| Compound | Space group | Functional | Remark | Total magnetic moment [μB per formula unit] |
|---|---|---|---|---|
| nickel(II) sulfide | F4̄3m | r2SCAN | - | 0.00 |
| Ga₂GeO₅ | P1̄ | r2SCAN+U | - | 0.00 |
| Co2PtNi2Al5 | Amm2 | r2SCAN | another spin order may be lower | 1.82 |
| europium telluride | Fm3̄m | PBEsol | - | 6.97 |
| aeschynite-type calcium metatantalate | - | r2SCANh | - | 0.00 |
| Rb₃CrV₂O₈ | P3̄m1 | r2SCAN+U | - | 0.00 |
| TbRe2SiC | Cmcm | r2SCAN | 4f moments left out | 0.00 |
| magnesium oxide | P6₃/mmc | r2SCAN | - | 0.00 |
| Cs₂LiMgAsSe | C2/m | optB86b-vdW | - | 0.00 |
| Nb2TiVO8 | Cm | r2SCAN | another spin order may be lower | 2.26 |
| Mn₁₁Si₉N₂₀ | I4̄ | r2SCAN | - | 3.00 |
| Ru₃Ir₂Co₂ | R3̄m | r2SCAN | another spin order may be lower | 4.21 |